Simulation summary

GGA-PBEsol gives Nb3Ta3P4N2 (P1, no. 1) an excess enthalpy over a mechanical mixture of C2 TaNbP2 and C2 TaNbN2 of 267.8 meV/atom.